r2SCAN run on TlAsF4 (C2) finished: conduction-band effective mass along b = 1.0 m₀, conduction-band effective mass along c = 1.4 m₀, electron effective mass perpendicular to the bc plane = 2.1 m₀